Formula  Symmetry  System  Theory  Remark  Result
Si0.62Mg0.38O0.57N0.7 glass  -  -  r²SCAN+rVV10  a learned potential made the glass  mass density (ρ) 2.91 g/cm^3
ZrVGe  I4/mmm  -  r²SCAN  -  B0 133 GPa
Na9GdGe4S12  C2  -  r²SCAN  -  μ_0M_s 0.14 T
CdGa2SnAs4  I-42m  calculated at 300 K  r²SCAN+rVV10  -  lattice contribution to the thermal conductivity parallel to a 12 W/m·K; b-direction phonon thermal conductivity kph 12 W/m·K; lattice thermal conductivity κl in the c direction 10 W/m·K